Simulation summary

* LiZn5V5O17(SO4) in P1, No. 1: r²SCANh total spin moment 0.00 μB/formula unit
* RhRuNbO6 in P-31c, No. 163: DFT (r2SCAN) total spin moment 2.00 μB/formula unit
* RbNa2Zn3As3 in P63/mcm, No. 193: DFT (r2SCAN) total spin moment 0.00 μB/formula unit
* FeCoPtNi in I-4m2: MS-B86bl (remark: another spin order may be lower) total spin moment 5.87 μB/formula unit
* Cr3O5 in P-1: r²SCAN+U total spin moment 0.00 μB/formula unit
* Pm5Ni2 in C2/c, No. 15: DFT (r2SCAN) (remark: 4f moments left out) total spin moment 0.00 μB/formula unit
* Ba4TiCr3O12 in Cmmm: DFT (r2SCAN) (remark: another spin order may be lower) total spin moment 6.0 μB/formula unit
* AlMo3N5 in Cmcm, No. 63: DFT (r2SCAN) (remark: the magnetic order is undecided) total spin moment 0.00 μB/formula unit
* Mn4Co3Pd in P4/mmm, No. 123: PBEsol+SOC (remark: another spin order may be lower) total spin moment 16.94 μB/formula unit
* CaCd(CN2)2 in R-3m: hybrid DFT (HSE06) total spin moment 0.00 μB/formula unit
* strontium dicarbide (SrC2) in P-1, No. 2: DFT (r2SCAN) total spin moment 0.00 μB/formula unit
* MgPd2 in Pnma, No. 62: r²SCAN+rVV10 total spin moment 0.00 μB/formula unit
* CoNi2Al in P4/mmm, No. 123: DFT (PBEsol) total spin moment 1.75 μB/formula unit
* La13Gd3O23 in P3m1, No. 156: DFT (r2SCAN) (remark: the magnetic order is undecided) total spin moment 7.00 μB/formula unit
* TiCuAgF8 in P3m1, No. 156: DFT (r2SCAN) (remark: another spin order may be lower) total spin moment 1.00 μB/formula unit
* Fe5Sn in P-3m1: MS2 total spin moment 12.38 μB/formula unit
* DyFePt4 in P-6m2: DFT (PBEsol) (remark: another spin order may be lower) total spin moment 7.45 μB/formula unit
* Np2AsON in P3m1, No. 156: DFT (r2SCAN) total spin moment 6.0 μB/formula unit
* AgPt3F16 in P-1, No. 2: DFT (r2SCAN) (remark: the magnetic order is undecided) total spin moment 3.0 μB/formula unit
* Li2Ba3Ni2Sn8 in C2/m, No. 12: DFT (PBE) total spin moment 0.00 μB/formula unit
* Cs2NaIrF6 in Fm-3m: DFT (r2SCAN) total spin moment 0.00 μB/formula unit
* Sr2Ga3 in Cmcm: DFT (r2SCAN) total spin moment 0.00 μB/formula unit
* chromium oxide hydroxide (CrO(OH)) in P213, No. 198: PBE+U total spin moment 3.0 μB/formula unit
* NaZn2InSe4 in R-3m, No. 166: DFT (r2SCAN) total spin moment 0.00 μB/formula unit
* PdPtAl2 in P4/mmm, No. 123: r²SCAN+rVV10 total spin moment 0.00 μB/formula unit
* EuCuSF in P4/nmm, No. 129: DFT (r2SCAN) total spin moment 7.0 μB/formula unit
* Si5B11C5P11 in Pmm2: r²SCAN+rVV10 total spin moment 0.00 μB/formula unit
* LiNiScWO6 in R3: hybrid DFT (HSE06) total spin moment 0.00 μB/formula unit
* Sc5SbSe4 in Immm: DFT (r2SCAN) total spin moment 0.00 μB/formula unit
* ReW3S7Te in P3m1, No. 156: HSE06+D3(BJ) (remark: another spin order may be lower) total spin moment 0.76 μB/formula unit
* KBaI3 in R3c, No. 161: r²SCAN+rVV10 total spin moment 0.00 μB/formula unit
* Na2MnO3 in C2/m, No. 12: DFT (LDA) (remark: not the ground state) total spin moment 3.00 μB/formula unit